With HSE06, we obtain for GaCuSTe (I212121) a volume of the unit cell (16 atoms) of 369.3 Å³ and a volume per atom of 23.08 Å³.

Calculations on CaGeSeO6 (P312) with HISS+SOC yield a volume of the unit cell (9 atoms) of 102.3 Å³.

With PET-MAD-S 1.6+D3(BJ) (machine-learned potential), we obtain for SbGaF6 (R-3) a volume of the unit cell (hexagonal axes) of 327.3 Å³ and a number of atoms in the cell of 24.

Calculations on YbNaCs2I6 (Fm-3m) with mBEEF yield a volume of the unit cell of 1850 Å³, a number of formula units Z of 4 and a volume per atom of 46.26 Å³.

Calculations on Pb2Sr (P-3m1) with r²SCAN yield a volume of the unit cell (Z = 1) of 105.3 Å³.

With PBEsol, we obtain for K2Te (Fm-3m) a volume of the unit cell of 531.3 Å³ and a number of atoms in the cell of 12.

Calculations on SnPb5Se3Te3 (P3m1) with PET-MAD-S 1.6 (machine-learned potential) yield a volume of the unit cell (12 atoms) of 383.9 Å³.

Calculations on ThNiP2 (P21/m) with r²SCAN yield a volume of the unit cell of 143.5 Å³ and a number of formula units Z of 2.

With PET-MAD-S 1.6 (machine-learned potential), we obtain for LiKSe (P4/nmm) a volume of the unit cell of 146.6 Å³ and a number of formula units Z of 2.

With PET-OMat-S (machine-learned potential), we obtain for CdKI3 (Pm-3m) a volume of the unit cell (5 atoms) of 215.6 Å³.

With r2SCAN+rVV10, we obtain for Ag2InSe3 (Fdd2) a volume of the unit cell (Z = 16) of 2572 Å³.

Calculations on NbScB4 (P6/mmm) with LAK yield a volume of the unit cell of 58.47 Å³, a number of formula units Z of 1 and a volume per atom of 9.745 Å³.